When chalcopyrite CuBS2 is calculated with DFT-r2SCAN, the cv at 298 K is 0.562 J g⁻¹ K⁻¹. When CsTe2O6 (No. 166) is calculated with DFT-r2SCAN, the cv at 298 K is 0.366 J g⁻¹ K⁻¹. We ran DFT-r2SCAN on CeHf3O8 (No. 2) and found that its cv at 298 K is 0.290 J g⁻¹ K⁻¹. We ran r²SCAN+U on CrMoO3 (No. 148) and found that its cv at 298 K is 0.467 J g⁻¹ K⁻¹. We ran r²SCAN+rVV10 on MoO(P2O7) (No. 12) and found that its cv at 298 K is 0.610 J g⁻¹ K⁻¹. We ran DFT-r2SCAN on YSc3O6 (No. 206) and found that its cv at 298 K is 0.601 J g⁻¹ K⁻¹. We ran r²SCAN+rVV10 on gallium(I) tetrachloroaluminate (No. 52) and found that its cv at 298 K is 0.572 J g⁻¹ K⁻¹. We ran DFT-r2SCAN on RuIn3 (P42/mnm) and found that its cv at 298 K is 0.215 J g⁻¹ K⁻¹. When PdB2S4O16 (No. 2) is calculated with r²SCAN+rVV10, the cv at 298 K is 0.642 J g⁻¹ K⁻¹. When Ba2Ni7F18 (No. 2) is calculated with r²SCAN+U, the cv at 298 K is 0.559 J g⁻¹ K⁻¹. We ran DFT-r2SCAN on tin tungstate (No. 14) and found that its cv at 298 K is 0.315 J g⁻¹ K⁻¹. We ran r²SCAN+U+rVV10 on MnPO3F·2H2O (P-1) and found that its cv at 298 K is 0.922 J g⁻¹ K⁻¹.